Crystal & Symmetry & Functional & Remark & Magnetic moment [μB per formula unit] \\
\hline
Ag1 F6 Pt1 & C2/m, no. 12 & r2SCAN meta-GGA & - & 0.00 \\
ReCoCuPb & F-43m & r2SCAN meta-GGA & another spin order may be lower & 3.04 \\